Computed values

We ran HSE on the CsSmSiS$_4$ (011) surface in P2$_1$2$_1$2$_1$ (half a layer of S termination above half a layer of Sm, S, Si, half a layer of S and S, from the bulk band edges) (remark: 4f levels left out) and found that its E$_{vac}$ − E$_{CBM}$ is 2.60 eV.
We ran r²SCAN on Bi$_4$Mg(P$_2$O$_7$)$_4$ in P1 and found that its Bi 6s PDOS per atom integrated over occupied states is 1.7, its normalized first moment of the occupied Bi 6s projected density of states about E$_F$ is -8.08 eV, its Bi 6p PDOS per atom integrated over occupied states is 1.2, its normalized first moment of the occupied Bi 6p projected density of states about E$_F$ is -5.10 eV, its P 3p PDOS per atom integrated over occupied states is 1.1 and its normalized first moment of the occupied P 3p projected density of states about E$_F$ is -5.70 eV.
We ran r2SCAN with spin–orbit coupling on Tl$_2$BiGaO$_4$ (thallium bismuth gallium oxide) in Pmn2$_1$ and found that its hole-band spin splitting is 0.00 meV, its coefficient α of the SOC-induced valence-band spin splitting is 0.11 eV Å and its spin splitting of the conduction band is 4 meV.
When CdRh2Al in Fm-3m is calculated with GGA-PBEsol, the mean density of states in a window of roughly ±0.2 eV centred on E$_F$ is 0.338 states/eV per atom, the average electron speed at the Fermi level is 6.486 10⁵ m/s, the Voigt–Reuss–Hill shear modulus is 71.21 GPa, the E$_{VRH}$ is 189.7 GPa, the elastic stiffness c11 is 265.1 GPa and the elastic stiffness c12 is 150.3 GPa.
We ran LDA on intermetallic CoIr$_2$In$_3$ in P$\bar{3}$m1 (constrained to the CoNi$_2$In$_3$ lattice) and found that its mean density of states in a window of roughly ±0.2 eV centred on E$_F$ is 0.549 states/eV per atom, its spin polarization near E$_F$ is 27.63 % and its highest spin magnetic moment among all atomic sites is 0.395 Bohr magnetons.
We ran r2SCAN+rVV10 and r2SCAN on MgAl$_2$TeSe$_3$ in P1 and found that its mean energy of the longitudinal polar phonons is 40 meV.
When Hf$_3$S$_4$ (hafnium sulfide) in Cmmm is calculated with r²SCAN, the K$_0$ is 113 GPa.
When LiZn(CO$_3$)(OH) in Pmn2$_1$ is calculated with r²SCAN, the conduction-band effective mass is 0.57 m_e.